r2SCAN+U+rVV10 gives monoclinic manganese gallium bromide MnGa₂Br₈ (C2/m, #12) an elastic stiffness constant C44 of 5.5 GPa, an elastic stiffness constant C55 of 7.3 GPa, an elastic stiffness constant C66 of 6.6 GPa, an elastic stiffness constant C15 of -2.6 GPa, an elastic stiffness constant C25 of 0.3 GPa and an elastic stiffness constant C35 of 0.6 GPa.

r2SCAN meta-GGA predicts that the point defect Oᵢ⁰ in rhombohedral strontium scandium ruthenium oxide Sr₂ScRuO₆ (R3̄, #148) (30-atom cell) (remark: not the ground state) has a total magnetic moment per cell of 9 Bohr magnetons and a maximum spin magnetic moment on a single atom of 1.733 Bohr magnetons.

HSE06 hybrid DFT predicts that La migration by the interstitial mechanism in SrTiO3 (I4/mcm) (tetragonal, charge +3) (remark: In r2SCAN a form with the displaced host atom further from the guest, or the host further rearranged, lies up to 0.8 eV below the lowest compact form) has a migration barrier for 3D percolation of 1.69 eV.

r2SCAN meta-GGA predicts that monoclinic Ba-Rh-In compound Ba₂Rh₂In (C2/c, #15) has a formation energy from the elements of -0.42 eV per atom.

r2SCAN meta-GGA predicts that Ca2Ir3Al (R-3m) has a shear elastic modulus of 55.4 GPa, an elastic modulus of 147 GPa, a ν of 0.33, a mass per unit volume of 10.6 g/cm³, an incompressibility K of 145 GPa and a universal anisotropy index (5G_V/GR + KV/KR − 6) of 0.31.

r2SCAN meta-GGA gives orthorhombic lithium nickel nitride LiNiN (Pmc2₁, #26) an electron effective mass along a of 0.23 m0, an electron effective mass along c of 0.65 m0 and an electron effective mass along b of 3.6 m0.

r2SCAN meta-GGA gives ω-Hf (at 300 K) a cutoff frequency for 50% of the phonon heat transport of 93 cm⁻¹ and a cutoff frequency for 90% of the phonon heat transport of 122 cm⁻¹.

r2SCAN+rVV10 gives Tl2CaCdCl6 (P4mm) a distance to the convex hull of 54 meV/atom, a cohesive energy of 3.34 eV per atom, a mass per unit volume of 4.47 g/cm³ and an energy of formation including the spin-orbit interaction of -1.692 eV per atom.

EAM (force field) predicts that tetragonal Co-Mo compound Co₄Mo₃ (I4/mmm, #139) (remark: doubtful: it relaxed to a cell whose proportions differ from the given one's by over 8%) has an elastic stiffness coefficient c44 of 95.17 GPa, a νH of 0.323, a polycrystalline longitudinal sound velocity of 5.242 km/s, a polycrystalline transverse sound velocity of 2.679 km/s and a Debye temperature ΘD from the average sound velocity of 376.7 K.

LDA+SOC gives tetragonal Cs₂NaSbSe₄ (I4̄2m, #121) a computed min. direct gap of 1.422 eV.

r2SCAN with HSE06 band edges predicts that the point defect Ni_Zn in brannerite-type ZnV₂O₆ (in the growth that favours it most) has a defect formation energy at the valence band maximum (q = +1) of -0.94 eV, a defect formation energy at the valence band maximum (q = 0) of 0.12 eV and a defect formation energy at the valence band maximum (q = -1) of 3.33 eV.

r2SCAN+rVV10 gives BaY2Se3 (P-3m1) a position of the reflectivity dip of 500 nm and a R at the reflectance dip of 5 %.

r2SCAN+U gives orthorhombic calcium iron oxide CaFe₃O₅ (Cmcm, #63) (at 300 K) a lattice heat conductivity of 5.8 W m-1 K-1, an isotopically pure lattice thermal conductivity of 5.8 W m-1 K-1, a κL at 100 nm grain size of 4.4 W m-1 K-1, a thermal diffusivity due to phonons of 1.9 mm²/s, a constant-volume volumetric heat capacity ρc_v of 3.10 MJ/(m³ K) and a Cv-weighted anharmonic phonon linewidth as % of frequency of 3.0.

r2SCAN+rVV10 gives trigonal Cd₂GeCl₆ (P3̄1m, #162) a basal-plane hole effective mass of 1.7 m0 and a hole eff. mass (c direction) of 1.1 m0.

mTASK predicts that CdSiP₂ chalcopyrite (-2.4% uniaxial strain along [110], other dimensions held) has an electron band mass of 0.33 m0.

HSE06+SOC predicts that n-type conduction in monoclinic indium gallium aluminum oxide InGa₂AlO₆ (C2/c, #15) has a Seebeck coefficient at 300 K and a carrier concentration of 1e+18 cm⁻³ of -338 uV/K, a Seebeck coefficient at 300 K and a carrier concentration of 1e+19 cm⁻³ of -156 uV/K and a Seebeck coefficient at 300 K and a carrier concentration of 1e+20 cm⁻³ of -43 uV/K.

r2SCAN meta-GGA predicts that cubic cesium platinum fluoride Cs₂PtF₆ (Fm3̄m, #225) has a distance between the nearest platinum and fluorine atoms of 1.95 angstrom and a distance between the nearest cesium and fluorine atoms of 3.21 angstrom.

r2SCAN+rVV10 gives monoclinic C₆H₃Cl₃O (P2₁/c, #14) a chlorine 3p occupation number per atom of 5.1 and a band center ε_3p − E_VBM of occupied Cl states of -3.47 eV.

r2SCAN+U gives monoclinic Ge₂V₂O₇ (C2/c, #15) a hydrostatic pressure coefficient of the energy gap of 4.4 meV/GPa, a computed slope of Eg versus the natural logarithm of volume of -0.37 eV, a computed volume deformation potential of the minimum direct band gap of -0.37 eV, a normalized volume derivative of the magnetic moment, (V/M)(dM/dV) of 0.09 and an incompressibility K of 83.9 GPa.

DFT-LDA gives cubic indium tin bismuth antimonide In₄Sn₄Bi₃Sb (P4̄3m, #215) (at 2 GPa) (remark: doubtful) a near-Fermi-level density of states (DOS, window half-width ≈ 0.4 eV) of 0.312 states/eV per atom.

r2SCAN with HSE06 band edges gives crystalline MoTaC2 on amorphous ZrO2 with 2 O/nm² between them (remark: a learned potential made the glass; doubtful) a p-type barrier height of 3.058 eV.

HSE06 hybrid DFT gives tetragonal AgAlGeO₄ (I4̄, #82) a computed minimum direct band gap of 3.92 eV and a computed Eg (with SOC) of 3.39 eV.

r2SCAN shifted to the HSE06 gap gives triclinic barium molybdenum oxide Ba₂MoO₅ (P1, #1) a direct absorption edge (α = 1 μm⁻¹) of 3.75 eV, a computed E_onset − Eg of 0.17 eV, a direct absorption edge (α = 10 μm⁻¹) of 4.17 eV, an α_dir(589 nm) of 0.00 per μm and an ideal solar cell efficiency for a 0.5 μm thick absorber with direct absorption only of 0.4 %.

r2SCAN+rVV10 with HSE06 band edges gives the point defect Hᵢ in hexagonal tungsten molybdenum selenide W₂MoSe₆ (P6̄m2, #187) (in the growth that favours it most) a ΔHf (EF = E_VBM + Eg/2) of 1.66 eV.

r2SCAN meta-GGA predicts that tetragonal Mg-In-Bi compound Mg₄InBi (P4/mmm, #123) has an indium 5s occupation number per atom of 1.6, a centre of gravity of the occupied In 5s states with respect to the Fermi energy of -6.15 eV, an indium 5p occupation number per atom of 4.3, a centre of gravity of the occupied In 5p states with respect to the Fermi energy of -1.99 eV, a bismuth 6s occupation number per atom of 1.9 and a centre of gravity of the occupied Bi 6s states with respect to the Fermi energy of -11.58 eV.

r2SCAN+rVV10 predicts that a CaTiO₃ (001) [Pnma]/GaP (110) [F4̄3m] stack has an ideal work of separation of 1.25 J/m^2, a shortest interatomic distance across the interface of 1.98 angstrom and an interface dipole (ID) of -1.84 eV.

r2SCAN+rVV10 predicts that tetragonal ordered Ba₀.₅Sr₀.₅Te₂ (P4/nbm, #125) has a density-of-states mass of conduction electrons of 1.9 m0, a Nc at 300 K of 6.6e+19 per cm³, a CB1–CB2 separation of 0.14 eV, an effective mass of a hole (m*h) of 0.40 m0, a valence-band density-of-states effective mass of 0.51 m0 and a VB effective density of states at 300 K of 9e+18 per cm³.

r2SCAN meta-GGA predicts that LaBi2O4Te (P4/mmm) has a B0 of 60 GPa.

r2SCAN meta-GGA gives tetragonal calcium ruthenium iridium silicide CaRuIrSi₂ (I4̄m2, #119) a distance between the nearest iridium and silicon atoms of 2.37 angstrom, a distance between the nearest ruthenium and silicon atoms of 2.37 angstrom and a distance between the nearest calcium and silicon atoms of 3.20 angstrom.

r2SCAN meta-GGA gives Ca2Ag5Zn (Cmcm) a Ca-3d N(EF) per eV per Ca atom of 0.40, an Ag-4d N(EF) per eV per Ag atom of 0.032 and a Zn-3d N(EF) per eV per Zn atom of 0.004.

HSE06 hybrid DFT gives orthorhombic Li₂HPO₄ (Pmn2₁, #31) a computed minimum direct band gap of 7.19 eV and a computed Eg (with SOC) of 7.11 eV.

PBEsol+DMFT at 600 K with a fixed double counting gives CrFeAl (P3m1) (double counting: fixed, kelvin: 600) a spectral weight on magnetic ions normalised to the total at the poorer edge of the DMFT energy gap, assigned 0 if there is no gap or a broad band sets it of 0.00 %.